Calculated properties

compound	space group	system	functional	remark	surface ionization energy [eV]
Ba₂LaFe₃O₉	P-3m1	(10-11)-oriented surface, outermost layer Ba, subsurface O, from the bulk band edges	HSE06	-	5.4
Rb3ReO5	P21	(10-1) surface	r²SCAN	-	3.8
sodium zirconium chloride	R-3	2D form, 3 layers	r2SCAN+D3(BJ)-ATM	-	8.4
delafossite AgScO₂	R-3m	(01-12)-oriented surface	r²SCAN	-	5.4
C₃N₂H₄I	C2/m	2D form, 1 layer	LDA	-	5.7
Mg₄MnO₅	C2/m	(1 0 1)-oriented surface, outermost layer Mg₄MnO₅, subsurface Mg₄MnO₅, from the bulk band edges	r2SCAN+U	-	3.7
Ag₃PdF₇	Cm	(1 1 0)-oriented surface, outermost layer Ag, subsurface F, from the bulk band edges	HSE06	-	8.1
wolframite indium tantalate	-	(1 1 -1)-oriented surface, outermost layer O, subsurface O and O, from the bulk band edges	r²SCAN	-	7.8
Rb₂GeB₄O₉	P2₁	(1 0 0)-oriented surface, outermost layer O (out of BO), subsurface B, O, O, BO, O, 2 O, BO, B (out of BO) and Rb₃Ge₂O₂, from the bulk band edges	r²SCAN	-	6.5
BiIn₃Sb₂Te₉	Cm	2D form, 1 layer	rev-vdW-DF2	doubtful	5.2
gadolinium oxyorthosilicate	C2/c	(2 0 -1)-oriented surface, outermost layer O, subsurface O, from the bulk band edges	r²SCAN	-	6.5
AlH₂P₃O₁₀·2H₂O	P2/c	(1 0 0)-oriented surface, outermost layer H, subsurface a half layer of O, H, H, a half layer of O and P, from the bulk band edges	HSE06	-	7.9
K₂NaNbSe₄	I-42m	(1 0 0)-oriented surface, 15.9 Å film	PBEsol	doubtful: the cells may differ in a second way, such as a distortion that only some of them made, so their differences needn't come from the stated change	5.6
scheelite hafnium germanate	-	(0 0 1)-oriented surface	r²SCAN	-	7.9
Sr₈N₄S	F-43m	(1 0 0)-oriented surface, outermost layer 2 Sr, subsurface 2 N, from the bulk band edges	HSE06	-	2.7
K₄ThMo₄O₁₆	I4₁/a	(1 0 1)-oriented surface, outermost layer O (out of KO), subsurface K (out of KMo), Mo (out of KMo), 2 O, O, O, K (out of KO) and 2 O, from the bulk band edges	r²SCAN	-	7.0